Within r²SCAN+rVV10, monoclinic PtTe2I in #12 is found to have a density of states at the Fermi level with spin-orbit coupling of 0.41 per eV per atom.